First-principles data

When Ca5MnAl4Ge5 (space group P3m1) is calculated with PBE, the unit cell volume is 343.4 Å³ and the number of formula units Z is 1.

We ran r2SCAN on LiMgCl3 (space group R3c) and found that its unit cell volume (hexagonal axes) is 595.8 Å³ and its number of atoms in the cell is 30.

When Hg3MoO6 (space group P-1) is calculated with r2SCAN+rVV10, the unit cell volume (20 atoms) is 298.8 Å³ and the volume per atom is 14.94 Å³.

When InGaAlN3 (space group P3m1) is calculated with PBEsol, the unit cell volume is 74.32 Å³ and the number of atoms in the cell is 6.

We ran r2SCAN on Mo2RuCu (space group P4mm) and found that its unit cell volume is 56.78 Å³ and its number of atoms in the cell is 4.

We ran PET-MAD-S 1.6 (machine-learned potential) on CdMgSSe (space group Pmm2) and found that its unit cell volume (4 atoms) is 102.6 Å³.

We ran PBEsol on BaSrSn2F12 (space group R-3m) and found that its unit cell volume (hexagonal axes) is 688.5 Å³, its number of formula units Z is 3 and its volume per atom is 14.34 Å³.

When HfTaInAl (space group P4mm) is calculated with PET-OMat-S (machine-learned potential), the unit cell volume is 76.69 Å³ and the number of atoms in the cell is 4.

When Ca7Sb3O2 (space group I4/mmm) is calculated with r2SCAN+rVV10, the unit cell volume is 573.1 Å³, the number of formula units Z is 2 and the volume per atom is 23.88 Å³.

We ran MACE-MPA-0 (machine-learned potential) on Co2AuAgSn4 (space group C2/m) and found that its unit cell volume is 318.8 Å³ and its number of atoms in the cell is 16.

We ran PBEsol on TiTa2N3 (space group I4/mmm) and found that its unit cell volume is 121.8 Å³ and its number of atoms in the cell is 12.

We ran PBEsol on PbSnSTe (space group R3m) and found that its unit cell volume (hexagonal axes, Z = 3) is 338.6 Å³.

When La6GeTe5 (space group C2/m) is calculated with PBEsol, the unit cell volume is 773.2 Å³ and the number of atoms in the cell is 24.

When Cu2ZrP2 (space group P-3m1) is calculated with PET-OMAD-S (machine-learned potential), the unit cell volume is 75.07 Å³ and the number of formula units Z is 1.

When PtNi3Zn4 (space group R3) is calculated with PBE, the unit cell volume (hexagonal axes) is 317.7 Å³, the number of atoms in the cell is 24 and the volume per atom is 13.24 Å³.

We ran r2SCAN+rVV10+SOC on ordered Sn0.375Si0.125Ge0.5 (space group Amm2) and found that its unit cell volume is 425.4 Å³ and its number of atoms in the cell is 16.

We ran MACE-MPA-0 (machine-learned potential) on W3Ga (space group Pm-3n) and found that its unit cell volume is 124.8 Å³, its number of atoms in the cell is 8 and its volume per atom is 15.59 Å³.

We ran SevenNet-0 (machine-learned potential) on rock-salt LiCl (space group Fm-3m) and found that its unit cell volume is 135.6 Å³ and its number of formula units Z is 4.

We ran WC on BaAg2S2 (space group I4/mmm) and found that its unit cell volume is 216.6 Å³ and its number of formula units Z is 2.

We ran optB88-vdW on WVSiN (space group Pmm2) and found that its unit cell volume (4 atoms) is 49.39 Å³.

When Ag4Co (space group I4/m) is calculated with HSE06, the unit cell volume (Z = 2) is 170.1 Å³ and the volume per atom is 17.01 Å³.

We ran r2SCAN+rVV10 on Rb2Ba3Cu2Sb2S10 (space group C2/m) and found that its unit cell volume (Z = 2) is 970.1 Å³ and its volume per atom is 25.53 Å³.

We ran LDA on HfTiTaN3 (space group P3m1) and found that its unit cell volume is 61.09 Å³, its number of atoms in the cell is 6 and its volume per atom is 10.18 Å³.

When Rb5Au3O2 (space group Pbam) is calculated with PBE, the unit cell volume is 635.0 Å³ and the number of formula units Z is 2.